Computed values

Calculations on double perovskite Ca2ScOsO6 with r²SCAN (remark: not the ground state) yield a cell volume (20 atoms) of 238.6 Å³. Calculations on MgPb3Sn2Te6 (C2/m) with PET-OMAD-S (machine-learned potential) yield a cell volume of 752.3 Å³, a number of formula units Z of 2 and a volume per atom of 31.35 Å³. Calculations on LaY5Al2O12 (Cm) with SevenNet-0 (machine-learned potential) yield a cell volume (40 atoms) of 551.3 Å³. Calculations on GeP2 (Pa-3) with r²SCAN yield a cell volume (Z = 4) of 211.3 Å³.